First-principles data

r2SCAN and HSE06 run on Eu2HoTaO6 in P2_1/c, No. 14 finished: electronic permittivity = 4.44, ionic permittivity = 19.5, refractive index = 2.11, birefringence = 0.019, reflectance below the gap = 0.127, electronic polarisability = 17.6 Å³ per formula unit
r2SCAN+U and HSE06 run on CaZn2MnF8 in I-4, No. 82 finished: electronic permittivity = 2.28, ionic permittivity = 16.4, refractive index = 1.51, birefringence = 0.010, reflectance below the gap = 0.041, electronic polarisability = 10.3 Å³ per formula unit
r2SCAN+U run on NbVO5 in Cc, No. 9 finished: electronic permittivity = 4.75, lowest optical vibration at Γ = 67 cm⁻¹, highest vibration at Γ, with the longitudinal shift = 1012 cm⁻¹
HSE06 run on PtAlO4 in I4_1md, No. 109 finished: electronic permittivity = 16.3, refractive index = 4.04, birefringence = 1.049, reflectance below the gap = 0.364, electronic polarisability = 11.8 Å³ per formula unit
HSE06 run on Ca2ScWO6 in P2_1/c, No. 14 finished: electronic permittivity = 4.63, refractive index = 2.15, birefringence = 0.065, reflectance below the gap = 0.134, electronic polarisability = 15.8 Å³ per formula unit
HSE06 run on GaV3O8 in Cm, No. 8 finished: electronic permittivity = 5.55, refractive index = 2.36, birefringence = 0.203, reflectance below the gap = 0.163, electronic polarisability = 19.6 Å³ per formula unit
HSE06 run on BaGdAuSe3 in Cmcm, No. 63 finished: electronic permittivity = 7.03, refractive index = 2.65, birefringence = 0.164, reflectance below the gap = 0.205, electronic polarisability = 25.5 Å³ per formula unit
r2SCAN and HSE06 run on Ba3CaRu2O9 in P63/mmc (remark: has imaginary modes) finished: electronic permittivity = 4.62, ionic permittivity = 19.4, refractive index = 2.15, birefringence = 0.140, reflectance below the gap = 0.133, electronic polarisability = 28.8 Å³ per formula unit